Simulation summary

crystal & space group & method & result \\
\hline
CoHf$_6$Br$_{15}$ (cobalt hafnium bromide) & Im$\bar{3}$m & r²SCAN+rVV10 & conventional cell volume (Z = 2) 1186 Å³; volume per atom 26.96 Å³ \\
delta-Al$_3$Pd$_2$ & - & HSE06 & conventional cell volume 79.39 Å³; number of atoms in the cell 5 \\
AuAgO$_2$ (gold silver oxide) & R$\bar{3}$m & r2SCAN & unit cell volume (hexagonal axes, 12 atoms) 183.0 Å³; volume per atom 15.25 Å³ \\
AsLiO$_4$Rb$_2$ & Cmc2$_1$ & r2SCAN & volume of the conventional unit cell 535.4 Å³; number of atoms in the cell 32; volume per atom 16.73 Å³ \\
La$_3$ScO (lanthanum scandium oxide) & Pm$\bar{3}$m & r²SCAN+SOC & unit cell volume (5 atoms) 134.7 Å³ \\
AgVF6 & C2/m & r2SCAN & volume of the conventional unit cell (16 atoms) 230.4 Å³ \\
sulvanite Cu$_3$S$_4$V & P$\bar{4}$3m & r2SCAN & unit cell volume 155.3 Å³; number of formula units Z 1 \\
potassium gadolinium tungstate & C2/c & PBE+U & conventional cell volume (48 atoms) 680.2 Å³; volume per atom 14.17 Å³ \\
K3Lu3SeS5 & P31m & PET-MAD-S 1.6 (machine-learned potential) & conventional cell volume (12 atoms) 305.2 Å³ \\
Cu-Zn-Ga compound CuZn$_2$Ga & Pnma & r2SCAN & cell volume (16 atoms) 221.9 Å³ \\
NaLiO$_2$ (sodium lithium oxide) & P6$_3$/mmc & r2SCAN & volume of the conventional unit cell 80.32 Å³; number of formula units Z 2 \\
Ni2AuSn & Fm-3m & r2SCAN & volume of the unit cell 230.7 Å³; number of formula units Z 4; volume per atom 14.42 Å³ \\
Sr$_2$ZnRhO$_6$ (strontium zinc rhodium oxide) & R$\bar{3}$ & r2SCAN & unit cell volume (hexagonal axes) 367.2 Å³; number of formula units Z 3 \\
Ni-Ta-Co-Al compound Ni$_2$TaCo$_6$Al$_3$ & Pmm2 & PBEsol & conventional cell volume 139.0 Å³; number of atoms in the cell 12 \\
GaAl$_2$P$_3$ (gallium aluminum phosphide) & Immm & MS0 & volume of the unit cell (Z = 2) 196.2 Å³ \\
Pt2GeSi & P4/mmm & PET-OMat-S (machine-learned potential) & unit-cell volume 63.02 Å³; number of formula units Z 1 \\